compound	space group	system	theory	remark	result	experimental value
La2H5	I41/amd	-	DFT-r2SCAN	-	bulk modulus B_0 73 GPa	-
C8H10Br3Cu2NO2	P-1	-	r²SCAN+rVV10	-	elastic constant C11 45.1 GPa; elastic constant C12 13.4 GPa; elastic constant C13 11.4 GPa; elastic constant C22 17.2 GPa; elastic constant C23 15.2 GPa; elastic constant C33 19.2 GPa	-
Na3Ce2PuTe6	C2/m	-	r²SCAN+rVV10	-	volume per atom 33.1 Å³ per atom	-
BaCoO2Br	Cmcm	-	r²SCAN+U	-	hole effective mass along the c axis 2.8 m0; a-axis hole effective mass 13 m0	-
La2Rh3IrSn4	P-4m2	-	DFT-r2SCAN	-	V_zz at the La nucleus 4.05 ×10²¹ V/m²; La quadrupolar asymmetry parameter η_Q 0.28; magnitude of e²qQ/h at the La site 20.2 MHz; max. NQR freq. (La) 4.29 MHz	-
LaRu4B4	P4_2/n	-	DFT-r2SCAN	-	product of resistivity and electron mean free path along the least favourable axis 22.3 ×10⁻¹⁶ Ω m²	-
Hf2Ni7	C2/m	-	DFT-r2SCAN	-	free-carrier plasma frequency 3.36 eV; √⟨v_F²⟩ 2.63 ×10⁵ m/s; ρ·λ 12.6 ×10⁻¹⁶ Ω m²; plasma frequency along the direction where it is lowest 3.30 eV; maximum Drude plasma frequency 3.48 eV; ρλ along the most favorable axis 11.7 ×10⁻¹⁶ Ω m²	-
Cs2BaH4	I4/mmm	-	WC	without LO-TO splitting	highest-frequency Γ mode without LO–TO splitting 1054 1/cm	-
Ru3RhAl4	I4/mmm	-	DFT-r2SCAN	-	ε″ (interband, 3 eV) 11; ε″ (interband, 5 eV) 5.4	-
monoclinic BiVO4(11-1) covered by LiRhO2(0001)	-	-	r²SCAN+rVV10	-	ideal work of separation 1.31 J m-2; shortest distance across the interface 1.86 Å; interface dipole -1.56 eV	-
CrRu2	Pnma	-	OFR2	doubtful: it includes the strain energy of another functional's geometry	formation enthalpy 0.10 eV atom⁻¹	-
Ca3Ag8Zn3	Immm	-	DFT-r2SCAN	-	CIELAB lightness L* 91; a* value 0.00; b* coordinate in CIELAB colour space 3; C* 3	-
TiFeRhAl	F-43m	Al vacancy, in the growth that favours it most	r²SCAN with HSE06 band edges	further charges may be stable	E_form at the VBM (q = -3) 5.18 eV	-
AuAgF5	C2/c	-	DFT (LDA)	-	theoretical width of the largest electronic gap close to E_F 0.958 eV; theoretical highest occupied to lowest unoccupied eigenvalue gap 0.000 eV	-
Ba2Pd2Ga	Fdd2	-	DFT-r2SCAN	-	bandwidth of hyperbolic dispersion 0.00 eV; interband ε_2 averaged over 800–2500 nm 32	-
Ir4CuPt3	Fmm2	-	PET-OMat-S (machine-learned potential)	-	bulk modulus B_0 272 GPa	-
SbO(AsO4)	P2_12_12_1	interstitial oxygen	r²SCAN with HSE06 band edges	further charges may be stable	zero-phonon line for hole capture in charge state +1 2.19 eV; Franck–Condon relaxation energy on hole trapping by the +1 charge state 1.36 eV; average phonon energy for hole capture in charge state +1 80 meV; Huang–Rhys factor (lower bound) for hole capture in the +1 charge state 16.9; classical hole capture barrier from the configuration coordinate diagram (initial charge +1) 0.13 eV; luminescence peak if a centre of charge +1 captures a hole radiatively 0.83 eV	-
CuGe2P3	Cc	-	DFT-HSE06	-	theoretical direct band gap 1.102 eV	CuGe2P3 (E1, F-43m): optical gap 0.9 eV (powder, 300 K, diffuse reflection)
Ti2VO4(0 1 0) surface	Fdd2	terminated by 2 O, with Ti2V beneath	r²SCAN+U	-	tensile surface stress τ averaged over in-plane directions 0.9 N/m	-
Li3BP2O8	P-1	-	DFT-r2SCAN	-	heat capacity per unit mass at constant volume and 298 K 0.952 J/(g K)	-
Ba4PtAs	I4/mcm	-	DFT-r2SCAN	-	bandgap calculated with spin–orbit coupling (SOC) 0.00 eV	-
ordered Ge0.4375Si0.5625	Pm	phosphorus-for-germanium substitution, crystallographic site 1b, atomic coordinates (0.38, 0.5, 1.0)	r²SCAN with HSE06 band edges	further charges may be stable	(+1/0) donor level above the valence band 0.96 eV; (+1/0) donor level below the conduction band 0.03 eV	-
CuInTe2	I-42d	r2SCAN+rVV10 optimized structure	DFT-HSE06	-	theoretical smallest direct gap 1.02 eV	band gap 0.96 eV (approximate)
Mg2Rh9Ir	P4/mmm	-	DFT-r2SCAN	-	DOS at the Fermi level 1.02 per eV per atom	-